Calculated properties

formula  symmetry  functional  result
ScRbTe2  R-3m  HSE06 hybrid DFT  cell volume (hexagonal axes, 12 atoms) 410.5 Å³
Au3Ba2YO6  P4/mmm  DFT (PBEsol)  cell volume (12 atoms) 206.2 Å³; volume per atom 17.18 Å³
BaCaGeS4  P21/m  DFT (PBEsol)  cell volume 344.3 Å³; number of atoms in the cell 14
In2Ag2SeTe3  P1  DFT (PBEsol)  cell volume (8 atoms) 252.1 Å³; volume per atom 31.52 Å³
InSc2N3  P-3m1  DFT (PBE)  cell volume 71.96 Å³; number of atoms in the cell 6
NbTiN2  Pmma  HSE06 hybrid DFT  cell volume (8 atoms) 79.22 Å³; volume per atom 9.902 Å³
GaB3As4  Pmm2  revTPSS  cell volume (8 atoms) 125.4 Å³; volume per atom 15.68 Å³
TaW3  P4_2/mmc  EAM (force field)  cell volume (Z = 2) 136.5 Å³
AlGa3PAs3  Cm  PET-OMat-S (machine-learned potential)  cell volume 367.7 Å³; number of formula units Z 2
MgLiH3  R-3  r2SCAN meta-GGA  cell volume (hexagonal axes) 287.7 Å³; number of formula units Z 6; volume per atom 9.590 Å³
Ba6Se5  C2/m  SOGGA11  cell volume 885.6 Å³; number of atoms in the cell 22
In2O3  R-3  PBE+D3  cell volume (hexagonal axes, Z = 6) 419.6 Å³